First-principles data

Compound, Symmetry, Functional, Result
GaAuAg, #187, r2SCAN, shear modulus G 18.8 GPa; elastic modulus 53.1 GPa; lateral contraction ratio ν 0.41; crystallographic density Dx 12.1 g/cm³; modulus of hydrostatic compression 99.6 GPa; Ranganathan–Ostoja-Starzewski anisotropy index 0.34
Ca7TiN6, Ibam, r2SCAN, shear modulus G 49.3 GPa; elastic modulus 125 GPa; lateral contraction ratio ν 0.27; crystallographic density Dx 2.99 g/cm³; modulus of hydrostatic compression 90.3 GPa; Ranganathan–Ostoja-Starzewski anisotropy index 0.26
La2YMgO5Cl, Pcca, r2SCAN+rVV10, shear modulus G 41 GPa; elastic modulus 109 GPa
Cr7Rb6Te10, #38, r2SCAN, shear modulus G 7 GPa; elastic modulus 18 GPa
ScY4La, #12, r2SCAN, shear modulus G 19.5 GPa; elastic modulus 49.6 GPa; lateral contraction ratio ν 0.27; crystallographic density Dx 4.55 g/cm³; modulus of hydrostatic compression 35.7 GPa; Ranganathan–Ostoja-Starzewski anisotropy index 2.6
In5Cu2Zr4, #10, r2SCAN, shear modulus G 50 GPa; elastic modulus 128 GPa
Rh3Mg5, #139, r2SCAN, shear modulus G 50.4 GPa; elastic modulus 129 GPa; lateral contraction ratio ν 0.28; crystallographic density Dx 5.62 g/cm³; modulus of hydrostatic compression 96.5 GPa; Ranganathan–Ostoja-Starzewski anisotropy index 0.79
SrCu4Ga4, I4/m, r2SCAN, shear modulus G 35.0 GPa; elastic modulus 92.2 GPa; lateral contraction ratio ν 0.32; crystallographic density Dx 6.51 g/cm³; modulus of hydrostatic compression 84.2 GPa; Ranganathan–Ostoja-Starzewski anisotropy index 2.8